First-principles data

At the DFT (r2SCAN) level, Pt2Ga5 [C2/c, No. 15] shows a Pt 5d orbital occupancy per atom of 8.9, a normalized first moment of the occupied Pt 5d projected density of states about EF of -4.23 eV, a Ga 4s orbital occupancy per atom of 1.1, a normalized first moment of the occupied Ga 4s projected density of states about EF of -6.57 eV, a Ga 4p orbital occupancy per atom of 2.0 and a normalized first moment of the occupied Ga 4p projected density of states about EF of -4.13 eV.
According to DFT (r2SCAN), Sr2La4Mg2RuO12 [I4/mmm, No. 139] has a bulk elastic modulus of 146 GPa.
According to DFT (r2SCAN), silver vanadium phosphorus oxide (Ag2VO2(PO4)) [C2/m, No. 12] has a principal component of the electric field gradient at the silver site of -10.1 ×10²¹ V/m², an EFG asymmetry parameter η at the Ag site of 0.27, a principal component of the electric field gradient at the vanadium site of -4.37 ×10²¹ V/m², an EFG asymmetry parameter η at the V site of 0.29, a V quadrupolar coupling constant CQ (absolute value) of 5.50 MHz and a highest NQR transition frequency for V of 1.17 MHz.
According to DFT-PBEsol, TiIrAl5 [P4/mmm, No. 123] has a cell volume per atom of 16.0 Å^3/atom.
According to DFT (r2SCAN), Sr2Cu3O5 [Cmmm, No. 65] (T = 300 K) has a κL,a of 10 W/mK, a lattice thermal conductivity along the b axis of 6.7 W/mK and a lattice part of the thermal conductivity along c of 4.1 W/mK.
At the r2SCAN+rVV10 level, Pb2Ti3O8 [C2/m, No. 12] shows a nearest-neighbour Ti–O distance of 1.92 Å and a nearest-neighbour Pb–O distance of 2.30 Å.
According to hybrid DFT (HSE06), IrRhZn4Si2 [P-6m2, No. 187] has a calculated band gap of 0.00 eV.
At the DFT (r2SCAN) level, La2Ni4CuSb3 [P-4m2, No. 115] shows a La 5d orbital occupancy per atom of 2.3, a normalized first moment of the occupied La 5d projected density of states about EF of -2.60 eV, a La 4f orbital occupancy per atom of 0.2, a normalized first moment of the occupied La 4f projected density of states about EF of -1.83 eV, a Ni 3d orbital occupancy per atom of 9.0 and a normalized first moment of the occupied Ni 3d projected density of states about EF of -1.74 eV.
According to r2SCAN+rVV10, CsDyS2 [P6_3/mmc, No. 194] (T = 300 K) has a frequency at which the normalised accumulated lattice thermal conductivity reaches 50% of 52 cm-1 and a frequency at which the normalised accumulated lattice thermal conductivity reaches 90% of 107 cm-1.
At the r2SCAN+rVV10 level, KZnAs [P6_3/mmc, No. 194] shows a bulk elastic modulus of 38 GPa.
According to hybrid DFT (HSE06), Zr3TiNb2Ge4 [Amm2, No. 38] (shear strain of +6.75% between the [001] and [010] directions) has a calculated band gap of 0.00 eV.
At the r2SCAN+rVV10 level, the HfSiS/1L SnS junction shows a work per unit area to rigidly separate the interface of 0.329 J m-2, a height of the monolayer above the substrate surface of 3.15 Å, a contact work function of 4.76 eV and a vacuum-level shift ΔE_vac upon sheet adsorption of -0.148 eV.